crystal  space group  system  theory  result
Ti2SiN  P6_3/mmc  temperature: 300  Boltzmann equation in r2SCAN  mean phonon Γ/ω at 300 K (r2SCAN BTE) 1.10 %; relative coherence contribution to the lattice thermal conductivity at 300 K (BTE, r2SCAN) 1.00 %
GaCr(BO3)2  R-3  temperature: 300, grain: 20  Boltzmann equation in r2SCAN  mean phonon Γ/ω at 300 K (r2SCAN BTE) 0.80 %; relative coherence contribution to the lattice thermal conductivity at 300 K (BTE, r2SCAN) 1.31 %
Cu3NiPd2O6  Pmna  temperature: 300  Boltzmann equation in r2SCAN  mean phonon Γ/ω at 300 K (r2SCAN BTE) 0.53 %; relative coherence contribution to the lattice thermal conductivity at 300 K (BTE, r2SCAN) 1.07 %
HgTe  F-43m  temperature: 300  Boltzmann equation in r2SCAN+rVV10  mean phonon Γ/ω at 300 K (r2SCAN BTE) 10.52 %